DFT results

[r²SCAN+rVV10] chalcopyrite zinc tin arsenide (space group I-42d): band-gap shift per unit pressure = 76.5 meV/GPa, calculated bandgap volume deformation potential αV = -4.96 eV, calculated logarithmic volume derivative of the minimum direct bandgap = -4.96 eV, bulk modulus = 64.9 GPa; vs observed: pressure slope of the gap = 82 meV/GPa (absorption)
[r²SCAN+U with independent particles and r²SCAN+U's gap, at 589 nm] Ca2 Mn1 O6 W1 (space group P2_1/c): birefringence Δn at 589 nm for a photon energy below the direct gap = 0.055, n at 589 nm (for ħω < direct Eg) = 2.45
[r2SCAN] Be1 Pt1 Si1 (space group Pnma): average partial charge on platinum by Bader partitioning = -2.39 e, average partial charge on beryllium by Bader partitioning = 1.60 e, average partial charge on silicon by Bader partitioning = 0.78 e
[r²SCAN with HSE06 band edges] Sc5Si3/silicon(110), with segregated In (remark: this method failed its lab check): n-type Schottky barrier = 0.26 eV, p-type Schottky barrier = 0.86 eV
[r²SCAN+SOC] Bi3 F1 O4 (space group P2/c), p-type conduction: Seebeck coefficient at 900 K and a carrier concentration of 1e+18 cm⁻³ = 721 uV/K, Seebeck coefficient at 900 K and a carrier concentration of 1e+19 cm⁻³ = 522 uV/K, Seebeck coefficient at 900 K and a carrier concentration of 1e+20 cm⁻³ = 324 uV/K, Seebeck coefficient at 900 K and a carrier concentration of 1e+21 cm⁻³ = 128 uV/K
[HSE06] Al3 Cu1 Ni2 (space group Cmmm), at 10 GPa: volume = 11.5 Å^3/atom
[r2SCAN] Co1 Ga1 La2 (space group P2_1/m): absolute value of the nuclear quadrupole coupling constant of gallium = 17.9 MHz, highest Ga NQR frequency = 9.50 MHz
[r²SCAN with HSE06 band edges] Ba8 In8 O19 (space group Cm), substitutional nitrogen impurity at the oxygen site, site 4b at 0.22 0.11 0.26: emission bandwidth at 300 K for hole capture by a center of charge -1 = 0.50 eV